Computed values

| Compound | Space group | System | Functional | Remark | Result |
|---|---|---|---|---|---|
| Sr₄SbAsO | I4mm | missing As atom | r2SCAN+rVV10 with HSE06 band edges | - | ε(+3/+2) − Ev 0.05 eV; Ec − ε(+3/+2) 1.69 eV; ε(+2/+1) − Ev 0.86 eV; Ec − ε(+2/+1) 0.88 eV; ε(+1/0) − Ev 1.73 eV; Ec − ε(+1/0) 0.01 eV |
| chalcanthite (CuSO₄·5H₂O) | - | - | r2SCAN+rVV10 | - | bulk modulus K 39 GPa |
| hafnium nickel zinc nitride (Hf₂NiZnN) | P4/nmm | - | r2SCAN | - | ratio of absorption cross-section to particle volume for a small sphere suspended in water at wavelengths of 400 to 700 nm 21 μm²/μm³; ratio of absorption cross-section to particle volume for a small sphere suspended in water at wavelengths of 700 to 1350 nm 5.0 μm²/μm³ |
| Na2VOF4 | C2/c | - | r2SCAN+U | - | one-dimensional rms displacement of Na atoms at 0 K 0.067 Å; one-dimensional rms displacement of V atoms at 0 K 0.043 Å; one-dimensional rms displacement of O atoms at 0 K 0.073 Å; one-dimensional rms displacement of F atoms at 0 K 0.066 Å |
| (011)-oriented C₄H₈K₂N₄NiO₁₀ surface | P2₁/c | outermost layer 2 H, subsurface H, from the bulk band edges | HSE06 | - | valence band maximum below the vacuum level 5.4 eV |
| silver nickel aluminum fluoride (AgNiAlF₆) | P3̄1c | - | r2SCAN+U | - | E_above_hull 36 meV/atom; density 4.35 g cm⁻³ |
| In₅GaSe₄S₂ | P3m1 | Cl on the S site (site 2 of 2), 1 in every 6 substituted | rVV10 | - | calculated ε(lowest unoccupied) − ε(highest occupied) 0.000 eV |
| Al0.4375Ga0.5625P/GaAs0.3125P0.6875 on GaAs0.3125P0.6875(001) | - | - | HSE06 with spin–orbit coupling | - | CBM of GaAs₀.₃₁₂₅P₀.₆₈₇₅ relative to Al₀.₄₃₇₅Ga₀.₅₆₂₅P 0.357 eV; VBM of Al₀.₄₃₇₅Ga₀.₅₆₂₅P relative to GaAs₀.₃₁₂₅P₀.₆₈₇₅ -0.421 eV; calculated energy gap of Al₀.₄₃₇₅Ga₀.₅₆₂₅P 2.120 eV; calculated energy gap of GaAs₀.₃₁₂₅P₀.₆₈₇₅ 2.056 eV |
| strontium magnesium zinc nitride (Sr₂MgZnN) | P4/mmm | - | LDA | - | ΔEf -0.5 eV/atom |
| Fe₂CrCSn | P4/mmm | +3% strain applied along the [001] axis | HSE06 | doubtful | lowest q = 0 optical phonon frequency ν_opt (minus sign if imaginary) 109.4 cm⁻¹ |
| C₄H₄CuN₃O₃ | Pnma | - | r2SCAN+rVV10 | - | electron effective mass along a 1.6 m_0; electron effective mass along the c axis 1.8 m_0; me* along b 2.2 m_0 |
| MoSeS/W₀.₇₅Mo₀.₂₅Te₂ vdW heterojunction | - | - | r2SCAN+rVV10 with HSE06 band edges | this method failed a lab check: barrier for holes | VBM of W0.75Mo0.25Te2 relative to MoSeS 1.37 eV |
| Rb₂PdSSe | Cm | - | PBEsol | - | ΔEf -0.9 eV/atom |
| barium magnesium arsenide (Ba₂MgAs₂) | Cmc2₁ | native Ba interstitial | HSE06 | further charges may be stable | ε(+2/+1) − Ev 1.31 eV; Ec − ε(+2/+1) 0.15 eV |
| Nb(110) on a MgO(001) (rock salt structure) substrate | - | - | r2SCAN+rVV10 with HSE06 band edges | - | φBn 2.63 eV |
| Ba₄InSbO₈ | Cmmm | - | r2SCAN | - | E_above_hull 0.0 meV/atom; cohesive energy per atom 5.12 eV/atom; density 6.54 g cm⁻³; formation energy with SOC -2.561 eV/atom |